r2SCAN+rVV10 gives wurtzite InSb a Sb quadrupolar coupling magnitude of 18.7 MHz and a highest pure quadrupole resonance frequency of antimony of 5.62 MHz.

r2SCAN gives Y2W3O12 [Pba2] an atomic volume of 16.8 Å3/atom.

r2SCAN predicts that Nb15W [Cmmm] has a reflectivity (450 nm) of 58 %, a reflectivity (550 nm) of 55 %, a reflectivity (633 nm) of 56 % and a reflectivity (650 nm) of 56 %.

r2SCAN gives Cu6MnWSe8 [P-4m2] an intraband plasma frequency of 0.92 eV, a r.m.s. Fermi speed of 1.89 ×10⁵ m/s, a figure of merit ρ0λ of 123 ×10⁻¹⁶ Ω m², a minimum plasma frequency of 0.49 eV, a largest principal value of ωp of 1.07 eV and a resistivity–mean free path product along the best axis of 97.0 ×10⁻¹⁶ Ω m².

r2SCAN gives Pd2Cu5Zn [Pbam] a formation energy per atom of -0.19 eV atom⁻¹.

r2SCAN with HSE06 band edges predicts that Sn_{Bi} in half-Heusler DyNiBi (at the allowed chemical potentials that minimize its formation energy) (remark: Its formation energy is below zero at every Fermi level, so either the crystal takes up this defect in bulk, or a competing phase that would limit it isn't listed) has a defect formation energy ΔHD,q (q = 0, EF = EV) of -0.12 eV and a defect formation energy ΔHD,q (q = -1, EF = EV) of -0.11 eV.

r2SCAN gives CoGa3 [P42/mnm] a pressure coefficient of the highest-frequency mode of 4.3 cm-1/GPa, a Grüneisen parameter of the highest-frequency mode of 1.46, a minimum mode Grüneisen parameter for frequencies at or above 50 cm-1 of -1.0 and a modulus of volume elasticity of 112 GPa.

r2SCAN+U gives AlCrUO6 [P-31c] an atomic volume of 10.8 Å3/atom.

r2SCAN+rVV10 predicts that SrSn3Se4 [Pm-3m] has a ρ of 5.66 g/cm³, a decomposition energy (negative if stable) of 36 meV atom⁻¹, a cohesive energy (E_coh) of 3.79 eV atom⁻¹ and a N(EF) of 0.01 per eV per atom.

r2SCAN with HSE06 band edges gives H_{i} in inverse spinel MgGa2O4 [Imma] an ε(−1/+1) − Ev of 4.15 eV and an Ec − ε(−1/+1) of 0.40 eV.

r2SCAN predicts that V7Ga3 [C2/m] has a net spin moment of 0.00 μB per atom.

PBEsol gives Hf3SeS [Cmcm] a wavenumber of the lowest-lying optical phonon at the Brillouin zone centre (negative if imaginary) of 75.61 1/cm.

HSE06 predicts that a (001)-oriented surface of Zr2CoGe [P2_1/m] (t_film = 13.7 Å) has a DOS near EF (about ±0.2 eV) of 0.572 states/eV per atom.

HSE06 predicts that Na2CaHf3O8 [R3m] has a calculated direct gap Eg^dir of 5.98 eV, a bandgap calculated with spin–orbit coupling (SOC) of 5.76 eV and a calculated minimum direct band gap with spin-orbit coupling of 5.95 eV.

r2SCAN gives MnRh4Ge2 [R-3m] a number of electrons in occupied 3d states per Mn atom of 5.5, a mean energy of the filled manganese 3d states measured from the Fermi level of -2.92 eV, a number of electrons in occupied 4d states per Rh atom of 8.4, a mean energy of the filled rhodium 4d states measured from the Fermi level of -2.68 eV, a number of electrons in occupied 4s states per Ge atom of 1.4 and a mean energy of the filled germanium 4s states measured from the Fermi level of -9.67 eV.

r2SCAN predicts that TaMoPt6 [Pmm2] has a σ_abs/V for a small spherical nanoparticle in water at λ = 400–700 nm of 7.8 μm²/μm³ and a σ_abs/V for a small spherical nanoparticle in water at λ = 700–1350 nm of 3.2 μm²/μm³.